Computed values

formula; symmetry; method; remark; result
NiMg₃O₄; Pm3̄m; Boltzmann equation in r2SCAN+U; without scattering by spins; "ratio of κ_ph along the most conductive direction to that along the least conductive (300 K, Boltzmann equation, r²SCAN+U) 1.00; lattice thermal conductivity along the least conductive direction at 300 K (BTE, r2SCAN+U) 38.11 W m-1 K-1; orientation-averaged phonon thermal conductivity at T = 300 K from r²SCAN+U Boltzmann transport calculations 38.11 W m-1 K-1; r2SCAN+U direction-averaged lattice thermal conductivity κ_L for 20 nm grains at 300 K 9.97 W m-1 K-1"
TaMnO₄; P1̄; Boltzmann equation in r2SCAN+U; without scattering by spins; "ratio of κ_ph along the most conductive direction to that along the least conductive (300 K, Boltzmann equation, r²SCAN+U) 2.00; lattice thermal conductivity along the least conductive direction at 300 K (BTE, r2SCAN+U) 5.53 W m-1 K-1; orientation-averaged phonon thermal conductivity at T = 300 K from r²SCAN+U Boltzmann transport calculations 8.51 W m-1 K-1; r2SCAN+U direction-averaged lattice thermal conductivity κ_L for 20 nm grains at 300 K 3.54 W m-1 K-1"
Ba2NiUO6; Fm-3m; Boltzmann equation in r2SCAN+U; without scattering by spins; "ratio of κ_ph along the most conductive direction to that along the least conductive (300 K, Boltzmann equation, r²SCAN+U) 1.00; lattice thermal conductivity along the least conductive direction at 300 K (BTE, r2SCAN+U) 4.59 W m-1 K-1; orientation-averaged phonon thermal conductivity at T = 300 K from r²SCAN+U Boltzmann transport calculations 4.59 W m-1 K-1; r2SCAN+U direction-averaged lattice thermal conductivity κ_L for 50 nm grains at 300 K 3.3 W m-1 K-1"